Simulation summary

When Rb2Li5B7O14 [Ama2] is calculated with r2SCAN meta-GGA (remark: without LO-TO splitting), the top zone-centre optical mode is 1518 cm-1. We ran r2SCAN meta-GGA on Li2CuSb [F-43m] (remark: signs depend on the cell's orientation) and found that its piezoelectric strain constant d14 is -9.4 pC/N. When the bismuth manganese iron oxide Bi4MnFe3O12 [P1] is calculated with r2SCAN+U, the elastic modulus c11 is 177 GPa, the elastic modulus c12 is 77.9 GPa, the elastic modulus c13 is 64.5 GPa, the elastic modulus c22 is 179 GPa, the elastic modulus c23 is 76.6 GPa and the elastic modulus c33 is 226 GPa. When the nickel iridium oxide NiIr2O6 [P321] is calculated with HSE06 hybrid DFT, the computed band gap in one spin channel is 2.90 eV. We ran r2SCAN meta-GGA on the Mg-Pd-Bi compound Mg4PdBi [C2/c] and found that its (ρλ)_max (worst transport axis) is 32.4 ×10⁻¹⁶ Ω m². We ran r2SCAN meta-GGA on the Zr-Mn compound Zr5Mn [C2/m] and found that its (ρλ)_max (worst transport axis) is 14.7 ×10⁻¹⁶ Ω m² and its spin polarisation of the current is -5 %. When the Ti-Cr-Ni compound Ti3CrNi12 [P4/mmm] is calculated with r2SCAN meta-GGA, the volume dependence of the magnetic moment, ∂ln m/∂ln V is 1.62 and the bulk modulus of elasticity is 207 GPa. When Im-3m K(110) on Pm-3m Ba3SnO(110) is calculated with r2SCAN+rVV10, the work of separation (WoS) is 0.34 J/m2, the shortest distance across the interface is 2.76 Å and the contact potential difference (CPD) is 0.64 eV.